First-principles data

compound, space group, case, functional, remark, result
Hf2Mn3Al, R-3m, -, DFT-r2SCAN, "metallic, and in good metals electrons carry most of the heat", Pugh's ductility index (B/G) 1.09; longitudinal acoustic velocity 4.80 km/s; S-wave velocity VS 3.08 km/s; average sound velocity 3.39 km/s; TD 398 K; lower limit of lattice thermal conductivity 0.95 W m-1 K-1
germanium monoxide, No. 29, O vacancy, r2SCAN+rVV10 with HSE06 band edges, further charges may be stable, number of unpaired electrons (q = +1) 1; number of unpaired electrons (q = 0) 0.00; number of unpaired electrons (q = -2) 0.00
BiInSe3, No. 160, -, r2SCAN+rVV10, -, rms vibrational amplitude of bismuth along a single axis at T = 298 K 0.115 angstrom; rms vibrational amplitude of indium along a single axis at T = 298 K 0.128 angstrom; rms vibrational amplitude of selenium along a single axis at T = 298 K 0.115 angstrom
garnet YAG, No. 230, "Fe interstitial migration, q=+3, unpaired electrons: 5", DFT-HSE06, -, barrier to long-range migration in three dimensions 0.90 eV
AlNbO4, F-43m, -, DFT-r2SCAN, without LO-TO splitting, highest-frequency Γ mode without LO–TO splitting 1049 cm-1
Y3IrPt2Sn3, No. 189, -, DFT-r2SCAN, "metallic, and in good metals electrons carry most of the heat", Wiedemann–Franz electronic thermal conductivity at room temperature 36 W m-1 K-1; Pugh's ductility index (B/G) 2.31; longitudinal acoustic velocity 4.33 km/s; S-wave velocity VS 2.27 km/s; average sound velocity 2.54 km/s; TD 272 K; lower limit of lattice thermal conductivity 0.64 W m-1 K-1
Ce2CdN2Se2, No. 137, -, DFT-HSE06, -, calculated minimum vertical gap between the valence and conduction bands 1.91 eV; calculated band gap with SOC 1.74 eV; calculated smallest direct gap including spin–orbit coupling (SOC) 1.74 eV
CaCrO3, No. 62, -, r2SCAN+U, -, effective mass of electrons 9.80 m0
amorphous Ta-doped HfO2 (17 cation % Ta), -, -, r2SCAN with HSE06's shift, a learned potential made the glass, calculated Tauc gap energy ET 5.069 eV; n (λ = 633 nm) 2.092
ScBe13, Fm-3c, -, DFT-r2SCAN, -, unscreened Drude plasma frequency ħω_p 4.17 eV; energy of the lowest-lying plasmon 18.10 eV; αs (opaque sample) 46 %; daylight transmission at 10 nm thickness 25 %; ⟨ε2^inter⟩ (800–2500 nm) 17
GaIn4As3N2, No. 44, -, PET-OMat-S (machine-learned potential), -, isotropic aggregate VP 4.364 km/s; aggregate shear-wave velocity VS 2.331 km/s; Debye temperature derived from elastic moduli 276.3 K
MgRh2Al2, No. 127, -, DFT-r2SCAN, -, unscreened plasma frequency 5.29 eV; r.m.s. Fermi speed 7.43 ×10⁵ m/s; ρλ 13.5 ×10⁻¹⁶ Ω m²; lowest free-carrier plasma energy 4.38 eV; ħω_p (max) 5.70 eV; product of resistivity and electron mean free path along the most favourable axis 12.2 ×10⁻¹⁶ Ω m²
Hf2V3Ga, No. 166, -, DFT-r2SCAN, -, 4p orbital population per Ga atom (occupied states) 2.7; occupied Ga 4p band centre relative to EF -2.83 eV
GeSi, No. 187, -, DFT-r2SCAN, -, elastic stiffness constant C11 180 GPa; elastic stiffness constant C12 45.0 GPa; elastic stiffness constant C13 26.9 GPa; elastic stiffness constant C33 204 GPa; elastic stiffness constant C44 49.7 GPa
LaIrSn2, No. 63, -, DFT-r2SCAN, "metallic, and in good metals electrons carry most of the heat", Pugh's ductility index (B/G) 2.58; longitudinal acoustic velocity 3.80 km/s; S-wave velocity VS 1.92 km/s; average sound velocity 2.15 km/s; TD 223 K; lower limit of lattice thermal conductivity 0.51 W m-1 K-1
potassium hexachlorocadmate, No. 167, "+3% equibiaxial strain in (0001), other strain components zero", MACE-MPA-0 (machine-learned potential), -, strain-induced change in total energy 6.013 meV/atom; average in-plane stress (σxx + σyy)/2 (tensile > 0) 0.975 GPa